Calculated properties

| Crystal | Theory | Remark | Result |
|---|---|---|---|
| orthorhombic Gd$_{3}$NbO$_{7}$ (100) grown on fluorite calcium fluoride (110) | r2SCAN+rVV10 with HSE06 band edges | 4f levels left out | valence band discontinuity ΔE$_{v}$ (positive if higher in Gd$_{3}$NbO$_{7}$) 2.91 eV; conduction band discontinuity ΔE$_{c}$ (positive if higher in Gd$_{3}$NbO$_{7}$) -2.32 eV |
| tetragonal AlInP$_{2}$ (100) [zincblende (110)] grown on tetragonal zinc germanium arsenide (110) | r2SCAN+rVV10 with dielectric-dependent hybrid r2SCAN band edges | not checked against measurements | valence band discontinuity ΔE$_{v}$ (positive if higher in AlInP$_{2}$) -0.82 eV; conduction band discontinuity ΔE$_{c}$ (positive if higher in AlInP$_{2}$) 0.58 eV |
| trigonal hafnium disulfide (0001) grown on cubic hafnium oxide (111) | r2SCAN+rVV10 with HSE06 band edges | - | valence band discontinuity ΔE$_{v}$ (positive if higher in HfS$_{2}$) 0.54 eV; conduction band discontinuity ΔE$_{c}$ (positive if higher in HfS$_{2}$) -3.04 eV |
| I-42d CuAlTe2(110) on I-42d CuGaTe2(110) | HSE06 hybrid DFT | - | valence band discontinuity ΔE$_{v}$ (positive if higher in CuAlTe$_{2}$) -0.24 eV |
| cubic carbon (100) grown on tetragonal Sr$_{4}$As$_{2}$O (001) | r2SCAN+rVV10 with HSE06 band edges | - | valence band discontinuity ΔE$_{v}$ (positive if higher in C) -0.85 eV; conduction band discontinuity ΔE$_{c}$ (positive if higher in C) 2.70 eV |
| cubic strontium sulfide (100) grown on tetragonal zinc gallium telluride (100) | r2SCAN+rVV10 with HSE06 band edges | - | valence band discontinuity ΔE$_{v}$ (positive if higher in SrS) 0.246 eV; conduction band discontinuity ΔE$_{c}$ (positive if higher in SrS) 2.12 eV |
| tetragonal Sr$_{3}$Ti$_{2}$O$_{7}$ (001) grown on tetragonal copper cadmium tin sulfide (001) | r2SCAN+rVV10 with HSE06 band edges | - | valence band discontinuity ΔE$_{v}$ (positive if higher in Sr$_{3}$Ti$_{2}$O$_{7}$) -1.20 eV; conduction band discontinuity ΔE$_{c}$ (positive if higher in Sr$_{3}$Ti$_{2}$O$_{7}$) 1.19 eV |
| Pmc21 ScAlN2(010) [wurtzite (10-10)] on Fm-3m CaO(100) | r2SCAN+rVV10 with HSE06 band edges | - | valence band discontinuity ΔE$_{v}$ (positive if higher in ScAlN$_{2}$) 1.44 eV; conduction band discontinuity ΔE$_{c}$ (positive if higher in ScAlN$_{2}$) 0.34 eV |
| cubic lanthanum aluminate (110) grown on tetragonal copper aluminum diselenide (110) | r2SCAN+rVV10 with HSE06 band edges | - | valence band discontinuity ΔE$_{v}$ (positive if higher in LaAlO$_{3}$) -3.11 eV; conduction band discontinuity ΔE$_{c}$ (positive if higher in LaAlO$_{3}$) -0.55 eV |
| zinc-blende beryllium telluride (100) grown on tetragonal K$_{2}$HgO$_{2}$ (001), coincidence cell 2 | r2SCAN+rVV10 with HSE06 band edges | - | valence band discontinuity ΔE$_{v}$ (positive if higher in BeTe) 3.01 eV; conduction band discontinuity ΔE$_{c}$ (positive if higher in BeTe) 2.11 eV |
| tetragonal AlInAs$_{2}$ (112) [zincblende (110)] grown on tetragonal InGaAs$_{2}$ (100) [zincblende (110)], coincidence cell 4 | r2SCAN+rVV10 | not checked against measurements | valence band discontinuity ΔE$_{v}$ (positive if higher in AlInAs$_{2}$) -0.26 eV; conduction band discontinuity ΔE$_{c}$ (positive if higher in AlInAs$_{2}$) 0.63 eV |
| P-3m1 Ag2BaS2(10-11) on P-3m1 Mg3Sb2(01-11), fit 2 | r2SCAN+rVV10 with HSE06 band edges | - | valence band discontinuity ΔE$_{v}$ (positive if higher in Ag$_{2}$BaS$_{2}$) -1.20 eV; conduction band discontinuity ΔE$_{c}$ (positive if higher in Ag$_{2}$BaS$_{2}$) 0.264 eV |
| I41/amd NbBO4(100) on Pmc21 AlInN2(010) [wurtzite (10-10)] | r2SCAN+rVV10 with HSE06 band edges | - | valence band discontinuity ΔE$_{v}$ (positive if higher in NbBO$_{4}$) -1.64 eV; conduction band discontinuity ΔE$_{c}$ (positive if higher in NbBO$_{4}$) 0.15 eV |
| 6H SiC(0001)B on I4/m Ba2CaWO6(101) | r2SCAN+rVV10 with HSE06 band edges | - | valence band discontinuity ΔE$_{v}$ (positive if higher in SiC) 2.79 eV; conduction band discontinuity ΔE$_{c}$ (positive if higher in SiC) 1.46 eV |
| hexagonal molybdenum disulfide (0001) grown on cubic sodium selenide (111) | r2SCAN+rVV10 with HSE06 band edges | - | valence band discontinuity ΔE$_{v}$ (positive if higher in MoS$_{2}$) -0.605 eV; conduction band discontinuity ΔE$_{c}$ (positive if higher in MoS$_{2}$) -2.11 eV |
| rhombohedral RbLaO$_{2}$ (0001) grown on cubic magnesium stannide (111) | r2SCAN+rVV10 with HSE06 band edges | - | valence band discontinuity ΔE$_{v}$ (positive if higher in RbLaO$_{2}$) -0.414 eV; conduction band discontinuity ΔE$_{c}$ (positive if higher in RbLaO$_{2}$) 4.29 eV |